First-principles data

cubic VBaO3 / GGA-PBEsol (remark: doubtful) / volume of the unit cell 59.24 Å³ / number of formula units Z 1
BaVF6 (space group R-3m) / SevenNet-l3i5 (machine-learned potential) / volume of the unit cell (hexagonal axes) 357.8 Å³ / number of atoms in the cell 24
scandium pyrosilicate (Sc2Si2O7) (space group #96) / r²SCAN / volume of the unit cell (44 atoms) 470.8 Å³ / volume per atom 10.70 Å³
Pt3Se8 (space group #148) / r2SCAN-L / volume of the unit cell (hexagonal axes) 707.7 Å³ / number of atoms in the cell 33
Ca2BC3N3 (space group #1) / r2SCAN+rVV10 / volume of the unit cell (Z = 2) 274.5 Å³
GeTa4O12 (space group #82) / r²SCAN / volume of the unit cell 441.3 Å³ / number of atoms in the cell 34 / volume per atom 12.98 Å³
barium dioxide (BaO2) (space group #225) / GGA-PBE / volume of the unit cell 240.2 Å³ / number of atoms in the cell 12 / volume per atom 20.02 Å³
Y3IrPdAl2Sn2 (space group Amm2) / r²SCAN / volume of the unit cell (18 atoms) 391.1 Å³
NbAlSn2O6 (space group #25) / HSE / volume of the unit cell 127.9 Å³ / number of formula units Z 1
AlCo4Ti (space group #216) / r²SCAN / volume of the unit cell 278.4 Å³ / number of formula units Z 4 / volume per atom 11.60 Å³
VLaSe4 (space group #88) / r²SCAN / volume of the unit cell 655.5 Å³ / number of formula units Z 4
nickel monoboride (NiB) (space group #141) / r2SCAN-L / volume of the unit cell 128.2 Å³ / number of atoms in the cell 16
Al2GaFe5 (space group #131) / GGA-PBEsol / volume of the unit cell (Z = 2) 179.3 Å³
Ta4CN3 (space group #187) / r²SCAN / volume of the unit cell (Z = 1) 87.36 Å³ / volume per atom 10.92 Å³
RbH2I (space group #59) / r2SCAN+D3(BJ) (remark: doubtful: it relaxed to a cell whose proportions differ from the given one's by over 8%) / volume of the unit cell (8 atoms) 217.1 Å³
CrSi (space group P213) / GGA-PBEsol / volume of the unit cell (8 atoms) 94.54 Å³ / volume per atom 11.82 Å³
BiKO2 (space group #166) / PBE+D4 / volume of the unit cell (hexagonal axes, 12 atoms) 212.0 Å³
Ti3Te5Se (space group #157) / rVV10 / volume of the unit cell 244.8 Å³ / number of formula units Z 1
NiCoLa2Se6 (space group #148) / optB88-vdW / volume of the unit cell (hexagonal axes) 666.3 Å³ / number of atoms in the cell 30
RbTe2O6 (space group #12) / r²SCAN / volume of the unit cell (108 atoms) 1622 Å³ / volume per atom 15.02 Å³
Ni2AgZn3 (space group P4/mmm) / r²SCAN / volume of the unit cell (Z = 1) 77.46 Å³
La3NiRh2P3 (space group P63/mmc) / r²SCAN / volume of the unit cell (18 atoms) 363.1 Å³
tetragonal BaFe2As2 (space group I4/mmm) / GGA-PBE (remark: doubtful) / volume of the unit cell (Z = 2) 197.7 Å³
elemental tin (Sn) (space group #64) / GGA-PBEsol / volume of the unit cell 238.4 Å³ / number of atoms in the cell 8 / volume per atom 29.80 Å³
Ba3Ge2 (space group P43212) / PET-MAD-S 1.6 (machine-learned potential) / volume of the unit cell (20 atoms) 680.3 Å³ / volume per atom 34.01 Å³
rock-salt zirconium mononitride / optB88-vdW / volume of the unit cell 98.19 Å³ / number of formula units Z 4 / volume per atom 12.27 Å³
MnCu2GeS4 (space group #121) / r²SCAN / volume of the unit cell 303.6 Å³ / number of formula units Z 2
Ga3NPAs (space group P3m1) / DFT-LDA / volume of the unit cell (6 atoms) 106.4 Å³
AlO (space group I4/mmm) / PBEsol+D3 / volume of the unit cell (Z = 4) 102.5 Å³
iron diboride (FeB2) (space group #194) / r2SCAN+SOC / volume of the unit cell (6 atoms) 45.05 Å³ / volume per atom 7.509 Å³
WTa3UC5 (space group #160) / r²SCAN / volume of the unit cell (hexagonal axes) 347.4 Å³ / number of formula units Z 3 / volume per atom 11.58 Å³
HgCdS2 (space group #156) / Stillinger-Weber (force field) / volume of the unit cell 99.94 Å³ / number of formula units Z 1